Compound, Symmetry, Functional, Result
CrMn3Sb4, P2/m, r²SCAN, cell volume V 173.9 Å³; number of atoms in the cell 8
BaAcPSe, R3m, r2SCAN+rVV10, unit cell volume (hexagonal axes) 403.6 Å³; number of atoms in the cell 12; volume per atom 33.63 Å³
NaSrPd4Si4, Cmmm, r²SCAN, conventional cell volume (20 atoms) 356.0 Å³
Nb2Co3Ge, P63/mmc, r²SCAN, conventional cell volume (12 atoms) 163.9 Å³; volume per atom 13.66 Å³
Cs2CaTe2, Ibam, r²SCAN, unit cell volume (20 atoms) 1014 Å³
Ca2ReTcO6, P-1, r²SCAN, cell volume V 465.6 Å³; number of atoms in the cell 40
Ti3TaN, Pm, r²SCAN, conventional cell volume 73.70 Å³; number of atoms in the cell 5
Ga3PAs2, P3m1, MS2, unit cell volume 133.2 Å³; number of atoms in the cell 6